Simulation summary

Within DFT-r2SCAN, Sr7Ge6 (space group Pnma) is found to have a B_0 of 37 GPa.
Within DFT-r2SCAN, Li2Fe3N3 (space group P1) is found to have a B_0 of 116 GPa.
Within DFT-r2SCAN, Zn4In2O7 (space group P6_3/mmc) is found to have a B_0 of 151 GPa.
Ca2PdAuAl4 (space group Amm2) was studied in DFT-r2SCAN, where its B_0 equals 63 GPa.
I-Cu2WS4 was studied in r2SCAN+rVV10, where its B_0 equals 32 GPa.
2H-LiTaSe2 (space group P6_3/mmc) was studied in DFT-r2SCAN, where its B_0 equals 76 GPa.
Ca2GeO4 (space group Pnma) was studied in DFT-r2SCAN, where its B_0 equals 93 GPa.
Within DFT-HSE06, NbRh2 (space group Fd-3m) (at the lattice parameters of NbCo2) is found to have a B_0 of 641 GPa.
MgGa2Se2Te2 (space group C2) was studied in DFT-HSE06, where its B_0 equals 33 GPa.
Within r2SCAN+rVV10, C2H5KN3O4PS (space group P-1) is found to have a B_0 of 19 GPa.
Within DFT-r2SCAN, Sc4MgAl3 (space group P4/mmm) is found to have a B_0 of 74 GPa.
Within r2SCAN+rVV10, MnNbS4 (space group C2/m) is found to have a B_0 of 37 GPa.